Fe2NiPt (R-3m) by PBEsol → lowest zone-center optical phonon frequency (negative if imaginary) 75.75 1/cm
Au4Mn (I4/m) by r²SCAN + SOC → spin-only saturation magnetization μ₀M_s 0.59 T; vs experimental value: saturation moment per atom 0.83 μB (Ni4Mo type, 0 K, ordered state)
Sb2SiZn (I-42d), zinc vacancy defect, at the chemical potential limit most favorable to the defect by r²SCAN+rVV10 with HSE06 band edges → formation energy with the Fermi level at midgap 0.67 eV
AlAs2Ga2P (P3m1) by PBEsol on HSE06 bands + SOC → 300 K electron mobility averaged over x, y and z 264.2 cm²/Vs, mobility of electrons within the basal plane at T = 300 K 274.9 cm²/Vs, μe along c at 300 K 242.8 cm²/Vs, one-third of the trace of the hole mobility tensor at 300 K 490.7 cm²/Vs, 300 K ab-plane hole mobility μh 671.8 cm²/Vs, c-axis hole mobility at 300 K 128.7 cm²/Vs
MnO6Pd2Pt (Cmmm) by HSE06 (remark: doubtful: the cell and its end members may not have kept one structure) → mixing energy relative to MnPt3O6 and MnPd3O6 in the Cmmm structure 44.39 meV/atom
Pt2Si3 (P6_3/mmc) by PET-OMat-S (machine-learned potential) → formation energy from the elements -0.54 eV atom⁻¹
La6AuAl2 (P-62m) by r²SCAN → mean Bader effective charge QB of La 0.80 e, mean Bader effective charge QB of Au -1.89 e, mean Bader effective charge QB of Al -1.45 e
GaPtZn (Cm) by r²SCAN → absorptive part of the interband relative permittivity at 0.5 eV 58, absorptive part of the interband relative permittivity at 0.75 eV 33, absorptive part of the interband relative permittivity at 1 eV 28, absorptive part of the interband relative permittivity at 1.25 eV 26, absorptive part of the interband relative permittivity at 1.5 eV 19, absorptive part of the interband relative permittivity at 2 eV 9.0
germanium dioxide (I-4m2), T = 600 K by r²SCAN → median vg of heat-carrying phonons 2.6 km s⁻¹
At2Br, 2D slab by MS1 → IP 6.08 eV
B2IrLaRu (I-4m2) by HSE12s → lowest zone-center optical phonon frequency (negative if imaginary) 92.40 1/cm
B4CuO10Tm2 (P2_1/c) by r²SCAN → average second-order on-site IFC of Tm atoms 259 N/m, average second-order on-site IFC of Cu atoms 229 N/m, average second-order on-site IFC of B atoms 478 N/m, average second-order on-site IFC of O atoms 349 N/m